Simulation summary

## Mg8Zn2Sn in C2/m
DFT (r2SCAN) results
K0: 44 GPa

## β-KrF2 in P42/mnm, at 1 GPa
SevenNet-l3i5+D3(BJ) (machine-learned potential) results
mean atomic volume: 20.1 Å3/atom

## amorphous LaO (atomic ratio La:O = 40:60), Pt-on-La substitution
hybrid DFT (HSE06) results
remark: this method missed its lab check; a learned potential made the glass
standard deviation over sites of the vertical charge transition level above the VBM, charge -3 to -2: 0.12 eV

## IrRuMg₄Si₂ in P6̄m2
DFT (r2SCAN) results
stiffness coefficient c11: 236 GPa
stiffness coefficient c12: 109 GPa
stiffness coefficient c13: 58.9 GPa
stiffness coefficient c33: 114 GPa
stiffness coefficient c44: 70.9 GPa

## double perovskite TaInSr₂O₆, La-on-Sr substitution
r2SCAN with HSE06 band edges results
ε(+1/0) − Ev: 4.98 eV
Ec − ε(+1/0): 0.86 eV

## LuFeO3 in P63cm, (11-20) surface
DFT (r2SCAN) results
E_vac − E_VBM: 5.12 eV

## AgCe₂P₂N in C2/m
DFT (r2SCAN) results
ρλ product along the least favorable axis: 230 ×10⁻¹⁶ Ω m²
degree of spin polarization of the current: 26 %

## Rh₉Sr₂B₆ in P6/mmm
DFT (r2SCAN) results
stiffness coefficient c11: 308 GPa
stiffness coefficient c12: 128 GPa
stiffness coefficient c13: 120 GPa
stiffness coefficient c33: 421 GPa
stiffness coefficient c44: 89.3 GPa

## C₆Cl₄O₂ in P2₁/c
DFT (LDA) results
calculated E_gap: 1.45 eV

## Au₃AgSr₃ in C2/m
DFT (r2SCAN) results
K0: 46 GPa

## Ca2MgBi2 in Cmc21, at 300 K
r2SCAN+rVV10 results
lattice thermal conductivity κL of an individual 100 nm crystallite along the a axis: 1.1 W m⁻¹ K⁻¹
b-axis lattice thermal conductivity of a single 100 nm grain: 0.72 W m⁻¹ K⁻¹
κL along c in a single 100 nm grain: 0.70 W m⁻¹ K⁻¹

## Ag2GeSiTe4 in Fmm2
r2SCAN+SOC results
remark: The undoped crystal's own electrons and holes change the coefficient by 10 μV/K or more up to 10¹⁸ per cm³ at 300 K, up to 10¹⁹ at 600 K and up to 10²⁰ at 900 K, and the second set's often at heavier doping and lower temperature too. Those values, of which some even have their sign reversed, hang on the gap, and on giving electrons and holes the same relaxation time. r2SCAN usually makes a gap too narrow. HSE06 gives these bands a gap of 0.41 eV
intrinsic carrier concentration at 300 K: 7.4e+17 per cm³
intrinsic carrier concentration at 600 K: 6.2e+18 per cm³
intrinsic carrier concentration at 900 K: 2e+19 per cm³